{"compound": "URuSn", "space_group": "P31m", "system": "neutral Sn vacancy, 27-atom cell", "method": "r²SCAN", "average DOS within approximately ±0.4 eV of the Fermi level [states/eV per atom]": 1.036, "spin polarization near EF [%]": 42.17, "total magnetic moment per cell [Bohr magnetons]": 16.07, "max. atomic spin moment ms [Bohr magnetons]": 2.194}
{"compound": "SnMo(PO₄)₂", "space_group": "C2/m", "method": "r2SCAN+U", "mean atoms-in-molecules (AIM) basin volume for Sn [Å3]": 20.5, "mean atoms-in-molecules (AIM) basin volume for Mo [Å3]": 10.5, "mean atoms-in-molecules (AIM) basin volume for P [Å3]": 2.9, "mean atoms-in-molecules (AIM) basin volume for O [Å3]": 15.2}
{"compound": "Y3AlC3", "space_group": "Pmma", "system": "(001) surface, ending in C over 2 Y", "method": "r2SCAN+rVV10", "work function φ [eV]": 3.4}
{"compound": "BaYCuO₃ (barium yttrium copper oxide)", "space_group": "Cmcm", "method": "r²SCAN", "remark": "elastically unstable", "elastic constant C11 [GPa]": 127, "elastic constant C12 [GPa]": 17.1, "elastic constant C13 [GPa]": 47.9, "elastic constant C22 [GPa]": 55.6, "elastic constant C23 [GPa]": 43.4, "elastic constant C33 [GPa]": 225}
{"compound": "Ba₂AgCuSe₂F₂", "space_group": "P4̄m2", "method": "r²SCAN", "mn* parallel to the (001) plane [m_0]": 0.31, "electron effective mass along the c axis [m_0]": 0.46}
{"compound": "Fe₆GeB₂", "space_group": "Immm", "method": "r2SCAN+DMFT at 600 K with a fixed double counting", "magnetic-ion contribution to the states at the poorer edge of the DMFT gap (0 if there is no gap or a wide band sets it) [%]": 0.00}
{"compound": "FeRh₂Ir₉ intermetallic", "space_group": "P4/mmm", "method": "r²SCAN", "Fe–Ir nearest-neighbor distance [Å]": 2.69, "dNN(Ir–Ir) [Å]": 2.69, "Rh–Ir nearest-neighbor distance [Å]": 2.70}
{"compound": "ordered GaP₀.₈₇₅Sb₀.₁₂₅", "space_group": "I4̄2m", "method": "r²SCAN", "calculated density [g/cc]": 4.391, "avg. NN distance rNN [Å]": 2.380, "a-axis lattice constant [Å]": 5.537, "lattice parameter c [Å]": 22.11, "average of the 4 shortest interatomic distances from the P site [Å]": 2.375}
{"compound": "NaK₃TiS₄ (sodium potassium titanium sulfide)", "space_group": "P4̄3m", "method": "GGA-PBEsol", "remark": "doubtful", "mh* (harmonic average over directions) [m_0]": 4.846}
{"compound": "MgAg₂SnS₄ (magnesium silver tin sulfide)", "space_group": "I4̄2m", "method": "HSE", "calculated band gap [eV]": 1.6}
{"compound": "Zn₃GaCr₈S₁₆ (zinc gallium chromium sulfide)", "space_group": "R3m", "system": "T/K = 300", "method": "r²SCAN", "50% quantile of the κL-weighted phonon frequency distribution [cm-1]": 68, "90% quantile of the κL-weighted phonon frequency distribution [cm-1]": 138}
{"compound": "RbCu₃F₆ (rubidium copper fluoride)", "space_group": "C2", "method": "HSE", "calculated single-spin-channel band gap [eV]": 4.88}
{"compound": "Ba₄MnTaO₈ (barium manganese tantalum oxide)", "space_group": "Cmmm", "method": "HSE", "calculated smallest valence-to-conduction band separation at the same k-point [eV]": 3.12, "calculated band gap with SOC [eV]": 2.67}
{"compound": "Ni7InSb2", "space_group": "I4/mmm", "method": "r²SCAN", "magnitude of CQ(Sb) [MHz]": 102, "max. NQR freq. (Sb) [MHz]": 30.7}
{"compound": "PtAu₃ intermetallic", "space_group": "I4/mmm", "method": "r²SCAN", "Pt-5d N(EF) per eV per Pt atom": 0.33, "Au-5d N(EF) per eV per Au atom": 0.097}
{"compound": "MoO3", "space_group": "P63/m", "method": "r²SCAN", "ε_inf": 3.67, "ionic dielectric constant": 6.47, "refractive index (RI)": 1.92, "birefringence": 0.233, "below-bandgap Fresnel reflectance": 0.099, "electronic polarizability [Å³ per formula unit]": 6.92, "measured": "MoO3 (Pnma): electronic permittivity 5.7, refractive index 2.3"}
{"compound": "Sc₃Nb₂WC₆ (scandium niobium tungsten carbide)", "space_group": "C2/m", "method": "r²SCAN", "g(EF) [per eV per atom]": 0.20}
{"compound": "La₄ThP₅ (lanthanum thorium phosphide)", "space_group": "I4/m", "method": "r2SCAN+rVV10", "magnitude of CQ(Th) [MHz]": 733, "max. NQR freq. (Th) [MHz]": 220}
{"compound": "ZnAl2Se4", "space_group": "C2/m", "method": "DD-RSH-CAM with spin-orbit coupling", "calculated DD-RSH-CAM minimum direct gap minus fundamental gap [eV]": 0.42}
{"compound": "Mg₂PbZn₂Te₅ (magnesium lead zinc telluride)", "space_group": "I4̄m2", "method": "GGA-PBEsol", "conduction-band effective mass [m_0]": 0.33}
{"compound": "Sr3Ca2P3", "space_group": "P63/mcm", "method": "r2SCAN+rVV10", "mean atoms-in-molecules (AIM) basin volume for Sr [Å3]": 21.4, "mean atoms-in-molecules (AIM) basin volume for Ca [Å3]": 15.0, "mean atoms-in-molecules (AIM) basin volume for P [Å3]": 38.7}
{"compound": "Co₂HfNb₄Se₁₂ (cobalt hafnium niobium selenide)", "space_group": "C2/m", "method": "r2SCAN+rVV10", "net magnetization [μB/atom]": 0.0}
{"compound": "AgAsBr₄", "space_group": "C2/c", "method": "r2SCAN+rVV10", "mean atoms-in-molecules (AIM) basin volume for Ag [Å3]": 19.7, "mean atoms-in-molecules (AIM) basin volume for As [Å3]": 16.7, "mean atoms-in-molecules (AIM) basin volume for Br [Å3]": 32.9}
{"compound": "Sc₃ZrCu₄ intermetallic", "space_group": "P4/mmm", "system": "(110) surface, outermost layer Sc₃ZrCu₄, subsurface Sc₃ZrCu₄", "method": "r²SCAN", "on-site magnetic moment μ of the outermost Zr atoms [Bohr magnetons]": 0.23}